Calculated properties

When the TmZnSn₂(112) surface in P4/nmm (outermost layer Sn, subsurface Tm₂Zn₂Sn₂) is calculated with r²SCAN, the half the trace of the surface stress tensor (tensile positive) is 1.5 N/m. When Ba₃Cu₂Sb₄ in C2/m is calculated with r2SCAN+rVV10, the free-carrier plasma frequency is 2.21 eV, the Fermi velocity vF (rms) is 3.78 ×10⁵ m/s, the ρ0 × λ is 42.0 ×10⁻¹⁶ Ω m², the smallest principal plasma frequency is 1.09 eV, the maximum plasma frequency is 3.32 eV and the ρλ product along the best axis is 19.8 ×10⁻¹⁶ Ω m². We ran r²SCAN on Ca2Ni3CuAs4 in P-4m2 and found that its volume-specific absorption cross-section σ_abs/V of a small sphere in H₂O (400–700 nm) is 24 μm²/μm³ and its volume-specific absorption cross-section σ_abs/V of a small sphere in H₂O (700–1350 nm) is 6.7 μm²/μm³. We ran HSE06+D3 on TiClI₃ in P6₃mc (at 1.5 GPa) and found that its lowest Γ-point phonon frequency excluding acoustic modes (imaginary reported as negative) is 12.86 cm-1.